With rSCAN, we obtain for hexagonal KBrCl2 (P6_3/mmc) a unit cell volume of 316.7 Å³, a number of formula units Z of 2 and a volume per atom of 39.59 Å³.

Calculations on trigonal magnesium molybdenum fluoride MgMoF8 (P-3) with HSE06+D3 yield a unit cell volume (70 atoms) of 932.4 Å³ and a volume per atom of 13.32 Å³.

With DFT (r2SCAN), we obtain for SrSn3 (Pm-3m) a unit cell volume (Z = 1) of 113.7 Å³.

Calculations on triclinic rhodium zirconium oxide RhZr24O47 (P1) with DFT (PBEsol) yield a unit cell volume (72 atoms) of 843.1 Å³.